PET-OMAD-S (machine-learned potential) run on B4PAsSb2 (Cm) finished: volume of the unit cell (16 atoms) = 239.3 Å³